RbLiTiO$_3$ (Cmcm) / DFT-r2SCAN / electron density of states mass: 2.9 m_e / effective density of conduction states at 300 K: 1.2e+20 per cm³ / distance to the next conduction band: 0.79 eV / hole mass: 2.2 m_e / hole density of states mass: 6.0 m_e / effective density of valence states at 300 K: 3.7e+20 per cm³